Calculated properties

4H-Ge (P63/mmc, hexagonal)
functional: GFN1-xTB (tight binding)
volume of the unit cell (8 atoms): 194.8 Å³

TiHf2Ba3P6 (C2/m, monoclinic)
functional: optB88-vdW
volume of the unit cell: 579.4 Å³
number of formula units Z: 2

Co2CCl2 (P-3m1, trigonal)
functional: LDA
volume of the unit cell (5 atoms): 63.38 Å³

Pt2Ta (Immm, orthorhombic)
functional: r2SCAN+SOC
volume of the unit cell (6 atoms): 94.57 Å³

RhCoSb2 (P-3m1, trigonal)
functional: r2SCAN
volume of the unit cell (4 atoms): 71.56 Å³

InVHfN (P-3m1, trigonal)
functional: r2SCAN+D3(BJ)-ATM
volume of the unit cell (Z = 2): 119.3 Å³

BeGeN2 (I-42d, tetragonal)
functional: r2SCAN
volume of the unit cell (Z = 4): 147.1 Å³
volume per atom: 9.192 Å³

VMgSi2O6 (C2/c, monoclinic)
functional: r2SCAN+U
volume of the unit cell (40 atoms): 436.8 Å³
volume per atom: 10.92 Å³